First-principles data

When the point defect v<sub>Te</sub> in cinnabar HgTe is calculated with r2SCAN+rVV10 with HSE06 band edges (remark: further charges may be stable), the trap level E<sub>t</sub> − E<sub>v</sub> (2+/0) is 0.18 eV, the trap depth E<sub>c</sub> − E<sub>t</sub> (2+/0) is 0.77 eV, the trap level E<sub>t</sub> − E<sub>v</sub> (0/2-) is 0.72 eV and the trap depth E<sub>c</sub> − E<sub>t</sub> (0/2-) is 0.24 eV.